Simulation summary

Ag in I4/mmm / PET-OMat-S (machine-learned potential) / cell volume 35.83 Å³ / number of atoms in the cell 2
La2CoMnO6 in Fm-3m / DFT-LDA / cell volume (40 atoms) 424.2 Å³ / volume per atom 10.60 Å³
K2NaBP2 in C2/m / GGA-PBE / cell volume 663.6 Å³ / number of atoms in the cell 24
Cr2OSeCl2 in Pmm2 / rev-vdW-DF2 / cell volume (Z = 1) 111.4 Å³ / volume per atom 18.57 Å³
In₅PAsSb₃ in Imm2 / PET-OMAD-S (machine-learned potential) / cell volume 625.8 Å³ / number of atoms in the cell 20 / volume per atom 31.29 Å³
Ag₃CuNb₆ in Amm2 / r²SCAN / cell volume 344.0 Å³ / number of atoms in the cell 20
RhMoNbTi in F-43m / SevenNet-0 (machine-learned potential) / cell volume (Z = 4) 254.7 Å³
VNbAl₂Te₆ in P-1 / r2SCAN+rVV10 / cell volume 2382 Å³ / number of atoms in the cell 80
KOsO3 in Pm-3m / r²SCAN / cell volume 58.95 Å³ / number of formula units Z 1 / volume per atom 11.79 Å³
Mn₂Mg₂SiGe in Imma / r²SCAN (remark: not the ground state) / cell volume (24 atoms) 408.7 Å³
Al₁₁Mg₁₇Si in Cm / r²SCAN / cell volume 1137 Å³ / number of formula units Z 2
MnW₃Hf₂ in R-3m / optPBE-vdW / cell volume (hexagonal axes) 313.3 Å³ / number of atoms in the cell 18
scheelite-type MoCaO₄ in I4₁/a / PET-OMat-S (machine-learned potential) / cell volume 322.6 Å³ / number of atoms in the cell 24
Zn₂CaPBr₃ in Pm / r²SCAN / cell volume (7 atoms) 194.8 Å³ / volume per atom 27.83 Å³
wurtzite MgO in P63mc / rVV10 / cell volume (Z = 2) 48.48 Å³
W₄S₂Se₅Te in P3m1 / GFN1-xTB (tight binding) / cell volume 220.0 Å³ / number of formula units Z 1
RbAu3S2 in P-3m1 / r2SCAN+rVV10 / cell volume 158.2 Å³ / number of formula units Z 1 / volume per atom 26.37 Å³
CuIr₂ in I4/mmm / r²SCAN / cell volume 81.15 Å³ / number of atoms in the cell 6
GaZnON in Pca2₁ / r²SCAN / cell volume 185.6 Å³ / number of atoms in the cell 16
SnAu₂Ti in P4/mmm / LAK / cell volume 76.74 Å³ / number of formula units Z 1
V2MoO6 in P42/mnm / r²SCAN / cell volume (Z = 2) 180.6 Å³
Mg3Ta2O8 in R-3m / GGA-PBEsol / cell volume (hexagonal axes) 466.6 Å³ / number of formula units Z 3
cubic Laves phase Al₂Ce / r²SCAN / cell volume 510.2 Å³ / number of formula units Z 8 / volume per atom 21.26 Å³
AgBO2 in C2/m / MACE-MPA-0 (machine-learned potential) / cell volume 213.9 Å³ / number of atoms in the cell 16
ZnTi₂Mg in P4mm / HSEsol+SOC / cell volume (4 atoms) 67.77 Å³ / volume per atom 16.94 Å³
ZrNH₃F₄ in P-1 / r2SCAN+rVV10 / cell volume (36 atoms) 344.9 Å³ / volume per atom 9.580 Å³
Zn₂SrMgO₄ in I-42m / SevenNet-l3i5 (machine-learned potential) / cell volume (16 atoms) 213.0 Å³
AlB₂N₃ in Imm2 / PET-MAD-S 1.6+D3(BJ) (machine-learned potential) / cell volume 86.04 Å³ / number of atoms in the cell 12
VClBr₃ in Pmn2₁ / SCAN+rVV10 / cell volume 316.6 Å³ / number of atoms in the cell 10
Hg₂Er₃Li in Cmmm / r²SCAN / cell volume 291.5 Å³ / number of atoms in the cell 12
PrAsO₃ in P2₁/c / r2SCAN+rVV10 / cell volume 289.8 Å³ / number of formula units Z 4 / volume per atom 14.49 Å³
ScAgSiSe₄ in I-4 / GGA-PBEsol / cell volume (Z = 2) 346.6 Å³